Simulation summary

Task: estimate the DFT-r2SCAN result for KRuF<sub>6</sub> (R-3).
Answer: atomic volume 14 Å³ per atom

Task: estimate the DFT-PBEsol result for SrMgTl<sub>2</sub> (Fm-3m).
Answer: net spin moment 0.0 μB per atom

Q: What does DFT-r2SCAN give for Rb<sub>3</sub>YF<sub>6</sub> (P2<sub>1</sub>/c)?
A: The net spin moment is 0.0 μB per atom.

Task: estimate the DFT-r2SCAN result for TiRuH (P4/mmm).
Answer: formation energy per atom -0.4 eV per atom

Q: What does DFT-r2SCAN give for Ti<sub>5</sub>Ir<sub>3</sub>C (P6<sub>3</sub>/mcm)?
A: The density ρ is 10.65 g/cm^3, the energy above the lowest-energy combination of other phases is 113 meV per atom, the atomization energy per atom is 6.63 eV per atom and the DOS at the Fermi level is 0.95 per eV per atom.

Q: What does DFT-r2SCAN give for SrHfF6 (Fm-3m)?
A: The density ρ is 3.66 g/cm^3 and the atomization energy per atom is 5.81 eV per atom.

Q: What does RPBE give for Nb (Im-3m) (at p = 10 GPa)?
A: The DOS within ~0.2 eV of E<sub>F</sub> is 1.387 states/eV per atom and the ⟨v<sub>F</sub>⟩ is 6.056 10⁵ m/s.

Task: estimate the VASP and PySCF (embedded CASSCF) result for Cr³⁺ in K<sub>2</sub>LiScF<sub>6</sub> at P = 2 GPa.
Answer: ²E energy 2.441 eV, ⁴T_2 absorption energy 1.840 eV, E<sub>Stokes</sub>(⁴T_2) 0.328 eV and optical emission energy 1.512 eV

Q: What does DFT-PBE give for K<sub>4</sub>O<sub>3</sub> (P4/mbm)?
A: The density ρ is 2.28 g/cm^3, the energy above the lowest-energy combination of other phases is 22 meV per atom and the atomization energy per atom is 2.85 eV per atom.

Task: estimate the DFT-r2SCAN result for zinc-blende ZnSe (F-43m).
Answer: Fröhlich electron–LO-phonon coupling constant α for the conduction band 0.38, Fröhlich polaron binding energy for electrons 11.6 meV, Fröhlich α<sub>h</sub> 0.85, large-polaron binding energy E<sub>p</sub> (holes) 26.4 meV, average energy of the polar LO modes 31 meV and high-frequency relative permittivity used in polaron modelling 6.41

Q: What does r2SCAN+D4, averaged at 300 K give for I-AuBr (I4<sub>1</sub>/amd)?
A: The mean hole effective mass m<sub>h</sub>* is 0.74 mₑ.

Task: estimate the DFT-HSE06 result for LuCl<sub>3</sub> (C2/m).
Answer: calculated energy gap 6.2 eV

Task: estimate the HSE06+D3 result for Tl<sub>2</sub>LuYO<sub>4</sub> (P2/m).
Answer: atomic volume 16 Å³ per atom

Task: estimate the r2SCAN+rVV10 result for CdTe (P4/nmm).
Answer: area-normalized exfoliation energy 18.0 meV/Å^2

Task: estimate the DFT-r2SCAN result for Ca<sub>3</sub>GaN<sub>3</sub> (Cm).
Answer: net spin moment 0.0 μB per atom

Task: estimate the DFT-r2SCAN result for HfWCN (P3m1) (remark: without LO-TO splitting).
Answer: maximum zone-center phonon frequency (no LO-TO splitting) 713 cm⁻¹